First-principles data

Compound & Symmetry & Case & Theory & Remark & Result \\
\hline
CaI2/PbBi2Te4 heterobilayer & - & - & HSE06 with r2SCAN's spin-orbit shift & - & computed upper sheet's gap 4.65 eV \\
ScNiRu & Imma & (001) surface plane, top layer half a plane of Ni, then Sc & r2SCAN & - & outer atoms move out from slab middle (Ni) -0.20 Å \\
stillwellite-type barium borophosphate & - & (10-10) surface plane, top layer half a plane of O, then half a plane of O and BaP & r2SCAN & - & filled surface states above valence top 0.45 eV; empty surface states below conduction bottom 0.38 eV; tensile surface stress averaged over directions 1.0 N/m \\
AgGaSnSe4 & I-4 & - & r2SCAN+rVV10 shifted to the HSE06 gap & - & computed onset above band gap 0.03 eV; onset of direct absorption at 10 per μm 2.64 eV; direct absorption at 589 nm 3.2 per μm; efficiency of an ideal solar cell 0.5 μm thick by direct absorption 24.6 % \\
Sc5RhAu4 & P4/mmm & - & PBEsol & - & formation energy -0.85 eV/atom \\
Pd3Bi2Te2 & C2/m & - & r2SCAN & - & computed band gap with spin-orbit coupling 0.00 eV \\
HfSeTe & Pm & atomically thin sheet, 2-layer & rVV10 & - & work function 4.98 eV \\
cubic BAs & F-43m & - & r2SCAN & signs depend on the cell's orientation & ions' part of the Pockels coefficient (r41) -0.16 pm/V \\
MgV4Sb2(PO4)6 & C2 & - & r2SCAN+U & - & volume 13.1 Å³/atom \\
CsAcMnS4 & P21/m & - & r2SCAN+rVV10 shifted to the HSE06 gap & - & computed onset above band gap 0.03 eV; onset of direct absorption at 10 per μm 2.31 eV; direct absorption at 589 nm 1.2 per μm; efficiency of an ideal solar cell 0.5 μm thick by direct absorption 27.8 % \\
Ba2AuZn3 & Fmmm & Cu replacing Au, 1/4 substitution & r2SCAN+SOC & - & density of states within about 0.4 eV of the Fermi level 0.701 states/eV per atom \\
Rb(NH3)2Se & C2/c & - & r2SCAN+rVV10 & - & daylight through a 10 nm film 97 %; width of hyperbolic range 1.76 eV; mean interband ε2 from 800 to 2500 nm 0.00 \\